First-principles data

1. Hf2 S6 Zr1 in No. 12: r2SCAN+rVV10 vibrational contribution to the entropy at 50 K 30.6 J/(mol K), vibrational contribution to the entropy at 100 K 83.7 J/(mol K), vibrational contribution to the entropy at 200 K 186.3 J/(mol K), vibrational contribution to the entropy at 298 K 262.8 J/(mol K), vibrational contribution to the entropy at 600 K 411.3 J/(mol K), vibrational contribution to the entropy at 1000 K 524.7 J/(mol K)
2. O3 V1 Zn1 in No. 62: r2SCAN+U vibrational contribution to the entropy at 50 K 5.0 J/(mol K), vibrational contribution to the entropy at 100 K 21.0 J/(mol K), vibrational contribution to the entropy at 200 K 60.0 J/(mol K), vibrational contribution to the entropy at 298 K 94.5 J/(mol K), vibrational contribution to the entropy at 600 K 170.0 J/(mol K), vibrational contribution to the entropy at 1000 K 231.0 J/(mol K)
3. orthorhombic Nd2TiO5: r²SCAN vibrational contribution to the entropy at 50 K 11.2 J/(mol K), vibrational contribution to the entropy at 100 K 41.6 J/(mol K), vibrational contribution to the entropy at 200 K 108.0 J/(mol K), vibrational contribution to the entropy at 298 K 164.8 J/(mol K), vibrational contribution to the entropy at 600 K 286.4 J/(mol K), vibrational contribution to the entropy at 1000 K 384.0 J/(mol K)
4. Fe1 S5 Th2 in No. 15: r²SCAN vibrational contribution to the entropy at 50 K 28.8 J/(mol K), vibrational contribution to the entropy at 100 K 86.4 J/(mol K), vibrational contribution to the entropy at 200 K 187.2 J/(mol K), vibrational contribution to the entropy at 298 K 258.4 J/(mol K), vibrational contribution to the entropy at 600 K 392.8 J/(mol K), vibrational contribution to the entropy at 1000 K 492.8 J/(mol K)